With r2SCAN, we obtain for CaCd2P2 (P-3m1) a Ca RMS displacement per axis at 0 K of 0.054 Å, a Cd RMS displacement per axis at 0 K of 0.043 Å and a P RMS displacement per axis at 0 K of 0.051 Å.

Calculations on AcAg2InF8 (P2/m) with r2SCAN yield a silver 4d occupation number per atom of 10, a centre of gravity of the occupied Ag 4d states with respect to the top of the valence band of -0.59 eV, an indium 5s occupation number per atom of 0.4, a centre of gravity of the occupied In 5s states with respect to the top of the valence band of -6.32 eV, an indium 5p occupation number per atom of 0.5 and a centre of gravity of the occupied In 5p states with respect to the top of the valence band of -4.84 eV.

With HISS, we obtain for BaSrGa2Si2 (P4mm) an atomic volume of 26.3 Å³/atom.

With r2SCAN+U, we obtain for MoO(PO4) (P-1) an avg. Bader vol. (Mo) of 9.8 Å³, an avg. Bader vol. (P) of 2.7 Å³ and an avg. Bader vol. (O) of 15.4 Å³.

Calculations on Nb3Ru4In (R-3m) (-1.5% equibiaxial strain in (0001)) with HSE06 yield an atomic volume of 15.4 Å³/atom.

With HSE06 + SOC, we obtain for holes in Ge5TeSe4 (C2/m) a maximum PF/τ at room temperature with a Seebeck coefficient of at least 100 μV/K in magnitude of 4.4 ×10¹⁰ W/(m K² s) and a maximum PF/τ at 600 K with a Seebeck coefficient of at least 100 μV/K in magnitude of 29 ×10¹⁰ W/(m K² s).

Calculations on TiW (Pmmn) with r2SCAN yield an atomic volume of 16.2 Å³/atom.

Calculations on electrons in ditellurium pentoxide (P21) with HSE06 + SOC yield an absolute Seebeck coefficient S(T = 600 K) at doping level N = 1e+18 cm⁻³ of -613 μV/K, an absolute Seebeck coefficient S(T = 600 K) at doping level N = 1e+19 cm⁻³ of -416 μV/K, an absolute Seebeck coefficient S(T = 600 K) at doping level N = 1e+20 cm⁻³ of -225 μV/K and an absolute Seebeck coefficient S(T = 600 K) at doping level N = 1e+21 cm⁻³ of -68 μV/K.

With r2SCAN, we obtain for Y3Au2 in contact with BAs (001) an interface energy E_int of -1.22 J/m².

Calculations on LaTaRu (P4/nmm) with r2SCAN yield a Fermi-level DOS projected onto La 5d orbitals (per eV per La atom) of 1.31, a Fermi-level DOS projected onto La 4f orbitals (per eV per La atom) of 0.13, a Fermi-level DOS projected onto Ta 5d orbitals (per eV per Ta atom) of 0.92 and a Fermi-level DOS projected onto Ru 4d orbitals (per eV per Ru atom) of 0.50.

With r2SCAN+rVV10, we obtain for LiTl2SbSe4 (I-4) an atomic volume of 29.3 Å³/atom.

Calculations on the (111) surface of half-Heusler NbCoSb (F-43m) (ending in Sb over Co and, on the other side, ending in Nb over Co) with r2SCAN yield a surface energy averaged over both terminations of 1.18 J/m² and a mean direction-averaged surface stress (tensile positive) of 3.2 N/m.

With r2SCAN, we obtain for KH2PO4 (Cc) an oxygen 2p occupation number per atom of 5.1 and a centre of gravity of the occupied O 2p states with respect to the top of the valence band of -2.58 eV.

Calculations on Sr2MnSi2O7 (P-421m) with HSE06 yield a calculated E_gap of 4.27 eV.

With r2SCAN, we obtain for BaTaS3 (Pnma) an unscreened free-carrier plasma energy ħω_p of 4.20 eV, a lowest plasmon energy of 1.46 eV, an energy width of the transparent range above the plasmon of 0.54 eV, a total solar absorptance of an opaque surface of 60 %, a T_lum (film thickness 10 nm) of 75 % and a width of the photon-energy range with hyperbolic dispersion of 0.00 eV.

With r2SCAN, we obtain for La6PdGa2 (P-62m) a net magnetization of 0.00 μ_B/atom.